DFT results

At the DFT (PBEsol) level, orthorhombic BiCa₈SbTe₄Br₂ [No. 21] shows a unit-cell volume of 987.1 Å³ and a number of formula units Z of 2.
At the r2SCAN meta-GGA level, tetragonal In₂ZnLa₃ [No. 123] shows a unit cell volume of 176.7 Å³ and a number of formula units Z of 1.
At the DFT (PBE) level, orthorhombic MgAg₂F₄ [No. 55] shows a volume of the unit cell of 197.7 Å³, a number of atoms in the cell of 14 and a volume per atom of 14.12 Å³.
At the rVV10 level, GaSeS [P-1] shows a unit cell volume (Z = 2) of 143.4 Å³.
At the r²SCANh level, cubic Be₃HgTe₄ [No. 215] shows a unit-cell volume of 203.4 Å³ and a number of formula units Z of 1.
According to HSE06 hybrid DFT, tetragonal KS₈ [No. 119] has a unit cell volume of 560.2 Å³ and a number of atoms in the cell of 18.
At the DFT (PBEsol) level, galena (PbS) [No. 225] shows a cell volume of 205.1 Å³ and a number of formula units Z of 4.
According to DFT (PBEsol), trigonal BiTiLaO₆ [No. 149] has a unit cell volume (Z = 1) of 127.5 Å³ and a volume per atom of 14.17 Å³.
At the DFT-LDA level, hexagonal GaN [No. 194] shows a unit cell volume of 61.14 Å³, a number of atoms in the cell of 4 and a volume per atom of 15.29 Å³.
At the r2SCAN meta-GGA level, tetragonal V₂InYO₈ [No. 82] shows a volume of the conventional unit cell (24 atoms) of 272.9 Å³.
At the r2SCAN meta-GGA level, ZrTiSi2 [Pmc21] shows a cell volume V of 260.3 Å³ and a number of formula units Z of 4.
According to DFT (PBEsol), Y4HfN5 [I4/m] has a conventional cell volume of 270.9 Å³ and a number of atoms in the cell of 20.
At the HSE06 hybrid DFT level, rhombohedral SiGe₄ [No. 166] shows a unit cell volume (hexagonal axes, 30 atoms) of 665.8 Å³.
At the r2SCAN meta-GGA level, rhombohedral Li₄NaN [No. 166] shows a cell volume (hexagonal axes, 18 atoms) of 324.7 Å³ and a volume per atom of 18.04 Å³.
According to DFT (PBEsol), BaAsO3 [Fm-3m] has a unit cell volume of 516.0 Å³ and a number of formula units Z of 8.
According to HSE06 hybrid DFT, orthorhombic InLuO₃ [No. 74] has a cell volume of 263.7 Å³, a number of atoms in the cell of 20 and a volume per atom of 13.19 Å³.
At the r2SCAN meta-GGA level, hexagonal WTaTiGeC₂ [No. 186] shows a cell volume V of 150.0 Å³, a number of atoms in the cell of 12 and a volume per atom of 12.50 Å³.
According to HSE12s, orthorhombic Al₂Ga₂La [No. 69] has a cell volume V (Z = 4) of 409.1 Å³.
At the r2SCAN meta-GGA level, orthorhombic PdSiTe [No. 29] shows a unit cell volume (12 atoms) of 242.7 Å³.
At the HSE06 hybrid DFT level, tetragonal CuCaSF [No. 129] shows a unit cell volume of 122.2 Å³, a number of formula units Z of 2 and a volume per atom of 15.27 Å³.
At the DFT (PBE) level, Si8GeCSn6 [Cm] shows a unit cell volume (Z = 2) of 779.5 Å³.
At the rev-vdW-DF2 level, K2Ga2S3Se [R3m] shows a cell volume (hexagonal axes) of 717.9 Å³ and a number of atoms in the cell of 24.
At the PET-OMat-S (machine-learned potential) level, trigonal TiRb₂Cl₆ [No. 164] shows a cell volume V (9 atoms) of 268.3 Å³.
At the r2SCAN meta-GGA level, cubic Li₃As [No. 223] shows a unit cell volume (8 atoms) of 116.5 Å³.
At the PET-OMAD-S+D3(BJ) (machine-learned potential) level, zincblende AlP shows a volume of the unit cell of 159.7 Å³, a number of atoms in the cell of 8 and a volume per atom of 19.96 Å³.
According to r²SCAN+rVV10, tetragonal ReSnF₈ [No. 123] has a volume of the conventional unit cell (Z = 1) of 122.8 Å³.
According to PET-OMAD-S (machine-learned potential), rhombohedral HfVCN [No. 160] has a conventional cell volume (hexagonal axes) of 122.2 Å³ and a number of formula units Z of 3.
At the MACE-MPA-0 (machine-learned potential) level, tetragonal FeTi₂CSn [No. 123] (remark: not the ground state) shows a cell volume (Z = 1) of 68.19 Å³ and a volume per atom of 13.64 Å³.
According to r2SCAN meta-GGA, tetragonal CdZnMg₂Li₄As₄ [No. 121] has a volume of the unit cell (24 atoms) of 460.4 Å³.
At the r2SCAN meta-GGA level, cubic LaCs₃F₆ [No. 225] shows a volume of the unit cell of 1071 Å³ and a number of atoms in the cell of 40.
According to r2SCAN meta-GGA, monoclinic Al₄GaCo₂ [No. 12] has a unit cell volume of 195.3 Å³ and a number of formula units Z of 2.
At the DFT (PBEsol) level, cubic In₄PN₃ [No. 215] shows a unit cell volume of 141.5 Å³ and a number of formula units Z of 1.